r²SCAN predicts that Ti2Ta2NbC5 [No. 160] has a states at Fermi level with spin-orbit coupling of 0.29 per eV per atom and a cohesive energy with spin-orbit coupling of 7.68 eV/atom.

r²SCAN predicts that Y2NiPd3Al4 [No. 115] has an electrons per atom (filled shells, Y 4d) of 1.9, a band centre from the Fermi level (filled shells, Y 4d) of -2.31 eV, an electrons per atom (filled shells, Ni 3d) of 8.9, a band centre from the Fermi level (filled shells, Ni 3d) of -1.86 eV, an electrons per atom (filled shells, Pd 4d) of 9.3 and a band centre from the Fermi level (filled shells, Pd 4d) of -3.94 eV.

r2SCAN+rVV10 shifted to the HSE06 gap gives SrCaMgSbAs [No. 36] a refractive index at 589 nm (along a) of 3.47, a refractive index at 589 nm (along b) of 3.49 and a refractive index at 589 nm (along c) of 3.32.

r²SCAN predicts that Mg11Ir4In9 [No. 65] has a states at Fermi level with spin-orbit coupling of 0.34 per eV per atom.

r2SCAN + SOC predicts that holes in fergusonite LaNbO4 [C2/c] has a highest power factor over relaxation time (300 K) of 16 ×10¹⁰ W/(m K² s), a highest power factor over relaxation time (600 K) of 27 ×10¹⁰ W/(m K² s) and a highest power factor over relaxation time (900 K) of 32 ×10¹⁰ W/(m K² s).

HSE06 predicts that Cr2O(PO4)2 [Pnma] has a calculated band gap of 0.5 eV.

r2SCAN+rVV10 and PBEsol+U predicts that AgMn2InTe4 [I-42m] (remark: signs depend on the cell's orientation) has a piezoelectric stress coefficient (e14) of 0.05 C/m² and a piezoelectric stress coefficient (e36) of 0.07 C/m².

TM predicts that Zn2SnSiN4 [No. 82] (remark: doubtful: it includes the strain energy of another functional's geometry) has an energy of formation of -0.4 eV per atom.

r²SCAN gives Ca4PdGe3 [Pmm2] (remark: metallic, and in good metals electrons carry most of the heat) a bulk over shear modulus of 1.68, a longitudinal sound speed of 4.66 km/s, a transverse sound speed of 2.69 km/s, a mean sound speed of 2.98 km/s, a Debye temperature of 304 K and a minimum lattice thermal conductivity of 0.66 W/(m K).

r2SCAN+U gives La2AlCrO6 [C2/m] a mean on site force constant (La) of 184 N/m, a mean on site force constant (Al) of 301 N/m, a mean on site force constant (Cr) of 398 N/m and a mean on site force constant (O) of 195 N/m.

r²SCAN gives V3Ni2Rh3 [No. 47] a mean Bader charge (V) of 1.01 e, a mean Bader charge (Ni) of -0.37 e and a mean Bader charge (Rh) of -0.77 e.

r²SCAN predicts that CuGeF6 [No. 14] has an electron mass (along [101]) of 5.8 m_e, an electron mass (along b) of 21 m_e and an electron mass (at 23° from a) of 26 m_e.

In experiments on Na3AlF6 (P21/c), the formation enthalpy is -3297 kJ/mol (cryolite, monoclinic, 298 K). vdW-DF-cx predicts that Na3AlF6 [P21/c] has an energy of formation of -3.2 eV per atom.

Experiment gives P2O3 (P21/m) a density of 2.135 g/cm³ (294 K, dilatometry). HSE06+D3 gives P2O3 [P21] a calculated least direct gap of 1.83 eV, a density of 2.74 g/cm³ and an energy above competing phases of 45 meV/atom.

r²SCAN gives ScZr4TiSi4 [No. 83] an elastic constant (C11) of 259 GPa, an elastic constant (C12) of 63.3 GPa, an elastic constant (C13) of 83.0 GPa, an elastic constant (C33) of 210 GPa, an elastic constant (C44) of 116 GPa and an elastic constant (C66) of 82.5 GPa.

LDA predicts that Au3Sn4 [R-3m] has a calculated band gap of 0.0 eV.